Q: What does r²SCAN give for Sr2NiAgSn4 (space group Amm2)?
A: The L* is 72, the a* value is 0.00, the CIE b* is -3 and the CIELAB chroma C* is 3.

Task: estimate the r²SCAN result for Au2MgZn (space group P4/mmm).
Answer: L* 92, a* value -3, CIE b* -2 and CIELAB chroma C* 4

Task: estimate the r²SCAN result for Ca2GaOSr (space group P4/mmm).
Answer: L* 65, a* value -4, CIE b* -4 and CIELAB chroma C* 5

Q: What does r²SCAN give for Al4CaNb2 (space group I4/mmm)?
A: The L* is 76, the a* value is 2, the CIE b* is 4 and the CIELAB chroma C* is 4.